Computed values

## Ba3Sb2 (Pnma)
r2SCAN+rVV10 results
magnetic moment per formula unit: 0.00 μB

## B₇CoY₃ (Cmcm)
DFT-r2SCAN results
net moment per formula unit: 0.00 μB

## SV (Cmcm)
DFT-r2SCAN results
magnetic moment: 0.00 μB per formula unit

## Br₄CuSr (I4/mcm)
DFT (LDA) results
magnetic moment: 0.00 μB per formula unit

## Ag₃Cs₃F₁₃ (P-1)
r2SCAN+rVV10 results
remark: the magnetic order is undecided
total magnetic moment per formula unit: 0.00 μB

## CeHSe (I4₁md)
DFT-r2SCAN results
remark: the magnetic order is undecided
magnetic moment: 1.00 μB per formula unit

## CrO₃Sb (R3c)
DFT-r2SCAN results
remark: other calculations of this phase find no net moment
total moment μ_tot: 3.0 μB per formula unit

## AgCdAl8 (P4mm)
DFT-r2SCAN results
total moment μ_tot: 0.00 μB per formula unit

## MnO₃₂Sn₁₅ (Fmmm)
r2SCANh results
remark: the magnetic order is undecided
magnetic moment: 3.00 μB per formula unit

## Lu₆MoSb₂ (P-62m)
DFT-r2SCAN results
net moment per formula unit: 0.00 μB

## As₂FeMo (Pmn2₁)
DFT-r2SCAN results
remark: another spin order may be lower
magnetic moment: 2.25 μB/formula unit

## Be₂Ni₂RuTm (Cmmm)
DFT-r2SCAN results
remark: 4f moments left out
total spin moment: 0.00 μB/formula unit

## LiRh2Al3 (P-3m1)
DFT-r2SCAN results
net magnetic moment: 0.00 μB per formula unit

## Fe2Ga3 (P-3m1)
revTPSS results
net moment: 0.00 μB/formula unit

## CdCu₂Se₂SnTe₂ (Fmm2)
r2SCAN+rVV10 results
net magnetic moment: 0.00 μB/formula unit

## K2CoPd2O6 (C2/m)
r2SCAN+U results
magnetic moment: 3.00 μB/formula unit